DFT results

Formula	Space group	System	experimental value	Method	Remark	Result
PbS<sub>4</sub>Si	I-4	-	-	LDA	doubtful: it relaxed to a cell whose proportions differ from the given one's by over 8%	bulk modulus 23 GPa
AgGa<sub>3</sub>La	I-4m2	-	-	r2SCAN	-	mean Bader charge (La) 1.48 e; mean Bader charge (Ag) -0.57 e; mean Bader charge (Ga) -0.30 e
CMgN<sub>2</sub>	R-3m	Cu<sub>i</sub> center, in the growth that favours it most	-	r2SCAN with HSE06 band edges	-	formation energy with Fermi level at valence band top (charge +2) 1.50 eV; formation energy with Fermi level at valence band top (charge +1) 1.39 eV; formation energy with Fermi level at valence band top (charge 0) 5.07 eV; formation energy with Fermi level at valence band top (charge -1) 8.52 eV
CoSiC4O4F3	Cmce	-	-	r2SCAN+U+rVV10	-	field gradient Vzz (Co) 11.4 ×10²¹ V/m²; field gradient's asymmetry (Co) 0.00; quadrupole coupling size (Co) 116 MHz; highest NQR line (Co) 24.8 MHz; field gradient Vzz (Si) -3.35 ×10²¹ V/m²; field gradient's asymmetry (Si) 0.07
O<sub>5</sub>RuV	P4/n	-	-	r2SCAN+rVV10	-	density 4.76 g/cm³; energy above competing phases 46 meV/atom; cohesive energy 5.44 eV/atom
Na<sub>2</sub>PuSe<sub>6</sub>U<sub>2</sub>	C2/m	-	-	r2SCAN+rVV10	-	other spins edge below the valence band top 1.83 eV; other spins edge above the conduction band bottom 1.16 eV
F-43m GaN(100) on Fm-3m CaS(100)	-	-	-	r2SCAN+rVV10 with HSE06 band edges	-	valence offset (film less substrate) 0.36 eV; conduction offset (film less substrate) -0.03 eV
HfZrO<sub>4</sub>(001) (P2<sub>1</sub>) [ferroelectric hafnia (100)]/Lu<sub>2</sub>O<sub>3</sub>(100) (Ia-3) heterojunction	-	-	-	r2SCAN+rVV10 with HSE06 band edges	-	valence offset (film less substrate) -0.777 eV; conduction offset (film less substrate) -0.773 eV
MgO<sub>5</sub>Ti<sub>2</sub>	Cmc2<sub>1</sub>	-	MgO5Ti2 (pseudobrookite type, Cmcm): static permittivity = 16 (ceramic, 293 K, at 1 MHz)	r2SCAN	-	static dielectric constant 32.2
AgAu<sub>5</sub>Mg<sub>4</sub>	P4/mmm	-	-	r2SCAN	-	mean Bader charge (Mg) 1.62 e; mean Bader charge (Ag) 0.16 e; mean Bader charge (Au) -1.33 e
PdAuAgIn	F-43m	-	-	MACE-MPA-0 (machine-learned potential)	-	lowest optical phonon at the zone centre (negative if imaginary) 95.30 cm⁻¹
Ba<sub>2</sub>Cs<sub>3</sub>Te<sub>6</sub>U	C2/m	-	-	r2SCAN+rVV10	-	hole mass (at 4° from a) 1.4 m_e; hole mass (along b) 2.5 m_e; hole mass (at 4° from the normal to the ab plane) 5.3 m_e